Simulation summary

YSeI (Pmmn), -2% biaxial strain in the (001) plane; HSE06+BSE; binding energy E$_{bind}$ of the lowest momentum-direct exciton 0.418 eV; refractive index at λ = 589 nm from the Bethe–Salpeter equation 2.573
BeMg$_3$S$_4$ (Cm); HSE06+BSE; binding energy E$_{bind}$ of the lowest momentum-direct exciton 0.499 eV; optical gap (lowest bright exciton) 4.187 eV; refractive index at λ = 589 nm from the Bethe–Salpeter equation 2.261
YScSe$_2$O$_6$F$_2$ (Pm), +0.8% biaxial strain in the (010) plane; HSE06+BSE; binding energy E$_{bind}$ of the lowest momentum-direct exciton 1.278 eV; optical gap (lowest bright exciton) 4.017 eV; refractive index at λ = 589 nm from the Bethe–Salpeter equation 1.905
KZrF$_5$ (Immm), -1.5% biaxial strain in the (001) plane; HSE06+BSE; binding energy E$_{bind}$ of the lowest momentum-direct exciton 3.573 eV; optical gap (lowest bright exciton) 6.839 eV; refractive index at λ = 589 nm from the Bethe–Salpeter equation 1.454
CH$_6$BF$_4$N$_3$ (R3m), at 3 GPa; HSE06+BSE; binding energy E$_{bind}$ of the lowest momentum-direct exciton 1.859 eV; optical gap (lowest bright exciton) 5.576 eV; refractive index at λ = 589 nm from the Bethe–Salpeter equation 1.594
MgIn$_2$Cl$_4$ (C2/m); HSE06+BSE; binding energy E$_{bind}$ of the lowest momentum-direct exciton 0.740 eV; optical gap (lowest bright exciton) 2.654 eV; refractive index at λ = 589 nm from the Bethe–Salpeter equation 2.521
MgOBr (C2/m); HSE06+BSE; binding energy E$_{bind}$ of the lowest momentum-direct exciton 2.523 eV
Ca$_2$Sb$_2$O$_7$ (calcium pyroantimonate) (C2/m); HSE06+BSE; binding energy E$_{bind}$ of the lowest momentum-direct exciton 1.197 eV; optical gap (lowest bright exciton) 3.507 eV; refractive index at λ = 589 nm from the Bethe–Salpeter equation 1.885
Rb$_2$HgSe (Fm-3m); evGW0+BSE; binding energy E$_{bind}$ of the lowest momentum-direct exciton 0.351 eV; optical gap (lowest bright exciton) 2.849 eV; refractive index at λ = 589 nm from the Bethe–Salpeter equation 2.900
CsLiGeF6 (P312); HSE06+BSE; binding energy E$_{bind}$ of the lowest momentum-direct exciton 3.025 eV; optical gap (lowest bright exciton) 6.406 eV; refractive index at λ = 589 nm from the Bethe–Salpeter equation 1.488
Ba$_2$GaNbO$_6$ (Fm-3m), -1.5% biaxial strain in the (111) plane; HSE06+BSE; binding energy E$_{bind}$ of the lowest momentum-direct exciton 0.789 eV; refractive index at λ = 589 nm from the Bethe–Salpeter equation 2.269
CsAlSe2O8 (P-3m1), at 8 GPa; HSE06+BSE; binding energy E$_{bind}$ of the lowest momentum-direct exciton 1.808 eV; reflectance at 589 nm 6.917 %; real refractive index (589 nm) 1.714